| crystal | symmetry | method | result |
|---|---|---|---|
| CaRhH3 | Pm-3m, cubic | r2SCAN, harmonic, at constant volume | harmonic heat capacity C_V at 298 K (r2SCAN) 67.0 J/(mol K) |
| KNaBe2F6 | P1 | PBEsol, harmonic, at constant volume | PBEsol harmonic phonon heat capacity C_V at 298 K 193 J/(mol K) |
| antifluorite Li2Te | Fm-3m | DFT-PBE | lowest ω_opt(Γ) (< 0 if imaginary) 244.3 cm^-1; mean coefficient of linear thermal expansion at T = 300 K 25.87 ×10⁻⁶ K⁻¹; overall Grueneisen parameter (T = 300 K) 1.241; C_p(300 K) 69.78 J/(mol K); entropy at 298.15 K 91.23 J/(mol K) |
| Zr5AlSb3 | P63/mcm, hexagonal | PBEsol, quasi-harmonic to first order, at constant pressure, with the electrons' part, if any | molar heat capacity C_p at 300 K using the PBEsol functional 216.9 J/(mol K) |
| Heusler TiNi2Ga | - | DFT-PBEsol | lowest ω_opt(Γ) (< 0 if imaginary) 123.1 cm^-1; mean coefficient of linear thermal expansion at T = 300 K 12.03 ×10⁻⁶ K⁻¹; overall Grueneisen parameter (T = 300 K) 2.074; C_p(300 K) 97.68 J/(mol K); entropy at 298.15 K 129.32 J/(mol K) |
| Ba(OH)2·H2O | Pm, monoclinic | PBEsol, quasi-harmonic to first order, at constant pressure, with the electrons' part, if any | molar heat capacity C_p at 300 K using the PBEsol functional 109.6 J/(mol K) |
| NiCoF4 | Cmmm, orthorhombic | a learned potential, harmonic, on a structure that the potential relaxed and DFT didn't | upper-to-lower edge frequency ratio of the lowest phonon band gap (machine-learning potential, 1 if no gap) 1; MLIP zero-point energy E_ZPE 53.4 meV atom⁻¹; vibrational entropy at 298 K by a learned potential 132.0 J/(mol K) |
| DyMg4CuAg4 | P4mm | a learned potential, quasi-harmonic to first order, at constant pressure, on a structure that the potential relaxed and DFT didn't | heat capacity at constant pressure at 300 K by a learned potential 247 J/(mol K) |